When Ag5I4Cl (R3m) is calculated with r²SCAN+rVV10 shifted to the HSE06 gap, the calculated E$_{onset}$ − E$_g$ is 0.07 eV, the direct absorption onset at α = 10 μm⁻¹ is 3.99 eV, the direct-transition absorption coefficient α(589 nm) is 0.00 per μm and the theoretical maximum power conversion efficiency of a 0.5 μm thick solar cell from direct absorption is 16.0 %.

We ran r²SCAN+rVV10 shifted to the HSE06 gap on monoclinic PaCs$_2$Se$_3$ (C2/m, No. 12) and found that its calculated E$_{onset}$ − E$_g$ is 0.43 eV, its direct absorption onset at α = 10 μm⁻¹ is 4.36 eV, its direct-transition absorption coefficient α(589 nm) is 0.00 per μm and its theoretical maximum power conversion efficiency of a 0.5 μm thick solar cell from direct absorption is 4.0 %.

When orthorhombic ZrPr$_2$Se$_5$ (Pnma, No. 62) is calculated with r²SCAN shifted to the HSE06 gap (remark: 4f levels left out), the calculated E$_{onset}$ − E$_g$ is 0.53 eV, the direct absorption onset at α = 10 μm⁻¹ is 2.51 eV, the direct-transition absorption coefficient α(589 nm) is 2.3 per μm and the theoretical maximum power conversion efficiency of a 0.5 μm thick solar cell from direct absorption is 18.4 %.

When RaMnSbF (P4/nmm) is calculated with r²SCAN+rVV10 shifted to the HSE06 gap, the calculated E$_{onset}$ − E$_g$ is 0.01 eV, the direct absorption onset at α = 10 μm⁻¹ is 2.40 eV, the direct-transition absorption coefficient α(589 nm) is 4.1 per μm and the theoretical maximum power conversion efficiency of a 0.5 μm thick solar cell from direct absorption is 29.3 %.

We ran r²SCAN shifted to the HSE06 gap on monoclinic TcBa$_2$K$_3$O$_6$ (C2/m, No. 12) and found that its calculated E$_{onset}$ − E$_g$ is 0.14 eV, its direct absorption onset at α = 10 μm⁻¹ is 1.87 eV, its direct-transition absorption coefficient α(589 nm) is 0.095 per μm and its theoretical maximum power conversion efficiency of a 0.5 μm thick solar cell from direct absorption is 10.5 %.

We ran r²SCAN shifted to the HSE06 gap on Ag3NbO4 (C2/c) and found that its calculated E$_{onset}$ − E$_g$ is 0.52 eV, its direct absorption onset at α = 10 μm⁻¹ is 3.19 eV, its direct-transition absorption coefficient α(589 nm) is 0.00 per μm and its theoretical maximum power conversion efficiency of a 0.5 μm thick solar cell from direct absorption is 8.2 %.

We ran r²SCAN+rVV10 shifted to the HSE06 gap on triclinic CuSe$_2$Br$_6$ (P-1, No. 2) and found that its calculated E$_{onset}$ − E$_g$ is 0.12 eV, its direct absorption onset at α = 10 μm⁻¹ is 1.57 eV and its theoretical maximum power conversion efficiency of a 0.5 μm thick solar cell from direct absorption is 23.4 %.

When KNa3Cu2As2 (Pm) is calculated with r²SCAN shifted to the HSE06 gap, the calculated E$_{onset}$ − E$_g$ is 0.52 eV, the direct absorption onset at α = 10 μm⁻¹ is 1.98 eV and the theoretical maximum power conversion efficiency of a 0.5 μm thick solar cell from direct absorption is 17.7 %.